DFT results

Task: estimate the optB88-vdW result for HfSeTe (P3m1).
Answer: DOS near EF (about ±0.2 eV) 0.147 states/eV per atom

Q: What does r2SCAN+rVV10 shifted to the HSE06 gap give for Ba₂NpSe₂S₂ (I4/mmm)?
A: The calculated offset of the absorption onset above the band gap is 0.03 eV, the absorption threshold for vertical transitions at α = 10 μm⁻¹ is 2.47 eV, the 589 nm absorption coefficient due to k-conserving transitions is 0.00 per μm and the ideal PCE at 0.5 μm absorber thickness (direct transitions only) is 16.0 %.

Task: estimate the r2SCAN+rVV10 with HSE06 band edges result for an oxygen vacancy in ZnMoTeO₆ (P2₁2₁2) (Wyckoff site 4c, atomic coordinates 0.15, 0.28, 0.57).
Answer: charge-state transition level (+2/+1) referenced to the VBM 3.02 eV and charge-state transition level (+2/+1) under the CBM 1.11 eV

Task: estimate the DFT-r2SCAN result for PrNi2As2 (P4/nmm).
Answer: partial DOS of Pr 5d states at EF per eV and Pr atom 0.29, partial DOS of Ni 3d states at EF per eV and Ni atom 0.45, partial DOS of As 4s states at EF per eV and As atom 0.021 and partial DOS of As 4p states at EF per eV and As atom 0.21